Calculated properties

| formula | symmetry | method | result |
|---|---|---|---|
| PbLa2SnO6 | R3 | MACE-MPA-0+D3(BJ) (machine-learned potential) | volume of the unit cell (hexagonal axes) 489.3 Å³; number of formula units Z 3; volume per atom 16.31 Å³ |
| Tl3AsSe3 | R3m | HSE06+D3 | volume of the unit cell (hexagonal axes) 575.8 Å³; number of atoms in the cell 21 |
| Hf1 Li1 Pb1 Rh1 | F-43m, No. 216 | LDA | volume of the unit cell 262.0 Å³; number of atoms in the cell 16; volume per atom 16.38 Å³ |
| Bi2 S5 Sn2 | P-3m1, No. 164 | vdW-DF-cx | volume of the unit cell (Z = 1) 224.5 Å³ |
| Pb4C3Ge | P63mc | LDA | volume of the unit cell 316.5 Å³; number of formula units Z 2; volume per atom 19.78 Å³ |
| Fe1 Mn1 Nb2 Si2 | P2_1/m, No. 11 | r2SCAN | volume of the unit cell 168.4 Å³; number of formula units Z 2 |
| Al1 C1 N1 Si1 | Pmn2_1, No. 31 | HSE06 | volume of the unit cell (Z = 2) 82.80 Å³ |
| Ge1 Rh3 Zr2 | P6_3/mmc, No. 194 | r2SCAN | volume of the unit cell (12 atoms) 195.2 Å³ |
| Hf3 Ni1 O8 | P1, No. 1 | r2SCAN | volume of the unit cell 130.6 Å³; number of formula units Z 1; volume per atom 10.88 Å³ |
| Co1 Fe1 La2 O6 | P-1, No. 2 | PBEsol | volume of the unit cell (10 atoms) 111.6 Å³ |
| Ca2 Ho1 O6 Sb1 | R3, No. 146 | r2SCAN | volume of the unit cell (hexagonal axes, Z = 3) 400.8 Å³ |
| Au3 Co1 Ni12 | P4/mmm, No. 123 | r2SCAN | volume of the unit cell (Z = 1) 189.9 Å³ |